First-principles data

orthorhombic BiIn2S4 (Imma) by HSE06 with spin–orbit coupling → undoped electrical conductivity over relaxation time along the a axis at 300 K 150 ×10¹⁸ per Ω m s, undoped electrical conductivity over relaxation time along the a axis at 600 K 150 ×10¹⁸ per Ω m s, undoped electrical conductivity over relaxation time along the a axis at 900 K 150 ×10¹⁸ per Ω m s, intrinsic electrical conductivity in the b direction divided by the relaxation time at 300 K 270 ×10¹⁸ per Ω m s, intrinsic electrical conductivity in the b direction divided by the relaxation time at 600 K 270 ×10¹⁸ per Ω m s, intrinsic electrical conductivity in the b direction divided by the relaxation time at 900 K 260 ×10¹⁸ per Ω m s
tetragonal Hg2GeSiP4 (I-4) by r2SCAN with spin–orbit coupling (remark: The undoped crystal's own electrons and holes change the coefficient by 10 μV/K or more up to 10¹⁸ per cm³ at 900 K, and the second set's often at heavier doping and lower temperature too. Those values hang on the gap, and on giving electrons and holes the same relaxation time. r2SCAN usually makes a gap too narrow. HSE06 gives these bands a gap of 1.43 eV) → undoped electrical conductivity over relaxation time along the a axis at 600 K 0.00022 ×10¹⁸ per Ω m s, undoped electrical conductivity over relaxation time along the a axis at 900 K 0.013 ×10¹⁸ per Ω m s, intrinsic σ/τ along c at 600 K 0.00024 ×10¹⁸ per Ω m s, intrinsic σ/τ along c at 900 K 0.013 ×10¹⁸ per Ω m s
HgSnS (Cmcm) by HSE06 with spin–orbit coupling → intrinsic σ/τ along c at 300 K 100 ×10¹⁸ per Ω m s, intrinsic σ/τ along c at 600 K 110 ×10¹⁸ per Ω m s, intrinsic σ/τ along c at 900 K 120 ×10¹⁸ per Ω m s
orthorhombic In4SeS3 (Pmn21) by HSE06 with spin–orbit coupling → intrinsic conductivity per unit relaxation time (σ/τ) at T = 900 K 0.0010 ×10¹⁸ per Ω m s
tetragonal BaRh2Ge2 (I4/mmm) by HSE06 with spin–orbit coupling → undoped electrical conductivity over relaxation time along the a axis at 300 K 160 ×10¹⁸ per Ω m s, undoped electrical conductivity over relaxation time along the a axis at 600 K 170 ×10¹⁸ per Ω m s, undoped electrical conductivity over relaxation time along the a axis at 900 K 170 ×10¹⁸ per Ω m s, intrinsic σ/τ along c at 300 K 360 ×10¹⁸ per Ω m s, intrinsic σ/τ along c at 600 K 360 ×10¹⁸ per Ω m s, intrinsic σ/τ along c at 900 K 370 ×10¹⁸ per Ω m s
monoclinic Bi4Te3Se3 (Cm) by HSE06 with spin–orbit coupling → intrinsic conductivity per unit relaxation time (σ/τ) at T = 300 K 0.035 ×10¹⁸ per Ω m s, intrinsic conductivity per unit relaxation time (σ/τ) at T = 600 K 0.78 ×10¹⁸ per Ω m s, intrinsic conductivity per unit relaxation time (σ/τ) at T = 900 K 2.6 ×10¹⁸ per Ω m s
Y3Pd2Si3 (Cmcm) by HSE06 with spin–orbit coupling → intrinsic conductivity per unit relaxation time (σ/τ) at T = 300 K 150 ×10¹⁸ per Ω m s, intrinsic conductivity per unit relaxation time (σ/τ) at T = 600 K 150 ×10¹⁸ per Ω m s, intrinsic conductivity per unit relaxation time (σ/τ) at T = 900 K 150 ×10¹⁸ per Ω m s
monoclinic ZrTi2Ni4As4 (Pm) by r2SCAN with spin–orbit coupling (remark: The undoped crystal's own electrons and holes change the coefficient by 10 μV/K or more up to 10²¹ per cm³ at 300 K, up to 10²¹ at 600 K and up to 10²¹ at 900 K, and the second set's often at heavier doping and lower temperature too. Those values, of which some even have their sign reversed, hang on the overlap, and on giving electrons and holes the same relaxation time. r2SCAN can close a real gap. HSE06 gives these bands no gap) → intrinsic conductivity per unit relaxation time (σ/τ) at T = 300 K 18 ×10¹⁸ per Ω m s, intrinsic conductivity per unit relaxation time (σ/τ) at T = 600 K 22 ×10¹⁸ per Ω m s, intrinsic conductivity per unit relaxation time (σ/τ) at T = 900 K 26 ×10¹⁸ per Ω m s
AgGa2AsSe2 (I-4m2) by HSE06 with spin–orbit coupling → intrinsic conductivity per unit relaxation time (σ/τ) at T = 600 K 0.00083 ×10¹⁸ per Ω m s, intrinsic conductivity per unit relaxation time (σ/τ) at T = 900 K 0.027 ×10¹⁸ per Ω m s
orthorhombic LaInTe2 (Amm2) by r2SCAN with spin–orbit coupling (remark: The undoped crystal's own electrons and holes change the coefficient by 10 μV/K or more up to 10¹⁹ per cm³ at 600 K and up to 10²⁰ at 900 K, and the second set's often at heavier doping and lower temperature too. Those values, of which some even have their sign reversed, hang on the gap, and on giving electrons and holes the same relaxation time. r2SCAN usually makes a gap too narrow. HSE06 gives these bands a gap of 0.41 eV) → intrinsic conductivity per unit relaxation time (σ/τ) at T = 300 K 0.015 ×10¹⁸ per Ω m s, intrinsic conductivity per unit relaxation time (σ/τ) at T = 600 K 0.58 ×10¹⁸ per Ω m s, intrinsic conductivity per unit relaxation time (σ/τ) at T = 900 K 2.4 ×10¹⁸ per Ω m s
monoclinic BaAgScS3 (P21/m) by r2SCAN with spin–orbit coupling (remark: The undoped crystal's own electrons and holes change the coefficient by 10 μV/K or more up to 10¹⁸ per cm³ at 900 K, and the second set's often at heavier doping and lower temperature too. Those values hang on the gap, and on giving electrons and holes the same relaxation time. r2SCAN usually makes a gap too narrow. HSE06 gives these bands a gap of 1.66 eV) → ratio of electrical conductivity to relaxation time along the highest-conductivity axis at 600 K without doping 0.00038 ×10¹⁸ per Ω m s, ratio of electrical conductivity to relaxation time along the highest-conductivity axis at 900 K without doping 0.020 ×10¹⁸ per Ω m s, second-largest eigenvalue of the σ/τ tensor at zero doping and 600 K 0.00020 ×10¹⁸ per Ω m s, second-largest eigenvalue of the σ/τ tensor at zero doping and 900 K 0.010 ×10¹⁸ per Ω m s, σ3/τ (undoped, 600 K) 4.6e-05 ×10¹⁸ per Ω m s, σ3/τ (undoped, 900 K) 0.0019 ×10¹⁸ per Ω m s
cubic PdCu3N (Pm-3m) by r2SCAN with spin–orbit coupling (remark: The undoped crystal's own electrons and holes change the coefficient by 10 μV/K or more up to 10²⁰ per cm³ at 300 K, up to 10²¹ at 600 K and up to 10²¹ at 900 K, and the second set's often at heavier doping and lower temperature too. Those values, of which some even have their sign reversed, hang on the overlap, and on giving electrons and holes the same relaxation time. r2SCAN can close a real gap. HSE06 gives these bands no gap) → intrinsic conductivity per unit relaxation time (σ/τ) at T = 300 K 29 ×10¹⁸ per Ω m s, intrinsic conductivity per unit relaxation time (σ/τ) at T = 600 K 38 ×10¹⁸ per Ω m s, intrinsic conductivity per unit relaxation time (σ/τ) at T = 900 K 50 ×10¹⁸ per Ω m s
Au3NbTe2Se2 (Cmm2) by HSE06 with spin–orbit coupling → undoped electrical conductivity over relaxation time along the a axis at 900 K 0.0010 ×10¹⁸ per Ω m s, intrinsic electrical conductivity in the b direction divided by the relaxation time at 900 K 0.00078 ×10¹⁸ per Ω m s, intrinsic σ/τ along c at 900 K 0.00073 ×10¹⁸ per Ω m s
Bi2O2S (Pnnm) by r2SCAN with spin–orbit coupling (remark: The undoped crystal's own electrons and holes change the coefficient by 10 μV/K or more up to 10¹⁸ per cm³ at 900 K, and the second set's often at heavier doping and lower temperature too. Those values hang on the gap, and on giving electrons and holes the same relaxation time. r2SCAN usually makes a gap too narrow. HSE06 gives these bands a gap of 1.25 eV) → intrinsic conductivity per unit relaxation time (σ/τ) at T = 600 K 0.0010 ×10¹⁸ per Ω m s, intrinsic conductivity per unit relaxation time (σ/τ) at T = 900 K 0.040 ×10¹⁸ per Ω m s
NbRuSb half-Heusler by r2SCAN with spin–orbit coupling (remark: The undoped crystal's own electrons and holes change the coefficient by 10 μV/K or more up to 10¹⁸ per cm³ at 600 K and up to 10¹⁹ at 900 K, and the second set's often at heavier doping and lower temperature too. Those values, of which some even have their sign reversed, hang on the gap, and on giving electrons and holes the same relaxation time. HSE06 gives these bands a gap of 1.00 eV) → intrinsic conductivity per unit relaxation time (σ/τ) at T = 300 K 9.3e-05 ×10¹⁸ per Ω m s, intrinsic conductivity per unit relaxation time (σ/τ) at T = 600 K 0.059 ×10¹⁸ per Ω m s, intrinsic conductivity per unit relaxation time (σ/τ) at T = 900 K 0.65 ×10¹⁸ per Ω m s
orthorhombic KCuZrS3 (Cmcm) by r2SCAN with spin–orbit coupling (remark: The undoped crystal's own electrons and holes change the coefficient by 10 μV/K or more up to 10¹⁹ per cm³ at 900 K, and the second set's often at heavier doping and lower temperature too. Those values hang on the gap, and on giving electrons and holes the same relaxation time. r2SCAN usually makes a gap too narrow. HSE06 gives these bands a gap of 1.49 eV) → undoped electrical conductivity over relaxation time along the a axis at 600 K 0.0089 ×10¹⁸ per Ω m s, undoped electrical conductivity over relaxation time along the a axis at 900 K 0.22 ×10¹⁸ per Ω m s, intrinsic electrical conductivity in the b direction divided by the relaxation time at 600 K 8.3e-05 ×10¹⁸ per Ω m s, intrinsic electrical conductivity in the b direction divided by the relaxation time at 900 K 0.0015 ×10¹⁸ per Ω m s, intrinsic σ/τ along c at 600 K 0.0017 ×10¹⁸ per Ω m s, intrinsic σ/τ along c at 900 K 0.043 ×10¹⁸ per Ω m s